Calculated properties

Formula  Space group  Theory  Remark  ΔHf [eV atom⁻¹]
LaAl4Si3  P-3  GGA-PBEsol  -  -0.18
YScPt4Si2  Amm2  r²SCAN  -  -1.21
Ca5MgPd6  Immm  r²SCAN  -  -0.64
RbKS  Pnma  GGA-PBEsol  -  -1.07
ordered Sr2Zn0.5Cd0.5Bi2  Cm  r2SCAN+D3(BJ)-ATM+SOC  -  -0.85
Ca2La4Ti5O18  R-3m  r²SCAN  -  -3.53
TiAsTe  Immm  r2SCAN+rVV10  -  -0.79
LuCuSb2  P4/nmm  r²SCAN  -  -0.57
LaMn2Si2  I4/mmm  mBEEF  doubtful  -0.51
Al3Ga3N3P2As  P1  r²SCAN  -  -0.63
SrLuFe2O5  P4/mmm  HSE  doubtful: it includes the strain energy of another functional's geometry  -2.42
MgGa2Br8  C2/c  r2SCAN+rVV10  -  -1.14